At the HSE06 level, TlMg₂OsO₆ (R3, rhombohedral) shows a cell volume V (hexagonal axes) of 339.0 Å³ and a number of formula units Z of 3. At the PBE level, NaYF₄ (P1, triclinic) shows a cell volume V of 226.1 Å³, a number of formula units Z of 3 and a volume per atom of 12.56 Å³. At the PBE level, Mo₆AlIn (Pm3̄, cubic) shows a conventional cell volume of 128.6 Å³ and a number of atoms in the cell of 8. According to rVV10, TiS₂I₂ (P1̄, triclinic) has a unit cell volume of 286.2 Å³, a number of atoms in the cell of 10 and a volume per atom of 28.62 Å³. According to LDA, Ca₂GaSn (P4/mmm, tetragonal) has a cell volume of 98.66 Å³ and a number of atoms in the cell of 4. According to r2SCAN, Y₂V₂O₇ (Fd3̄m, cubic) has a unit cell volume of 999.7 Å³ and a number of atoms in the cell of 88. According to r2SCAN, CaBe₁₃ (Fm3̄c, cubic) has a cell volume V (Z = 8) of 1076 Å³. According to r2SCAN, Ba₃SrBi₂O₉ (P3̄m1, trigonal) has a unit cell volume (15 atoms) of 249.3 Å³.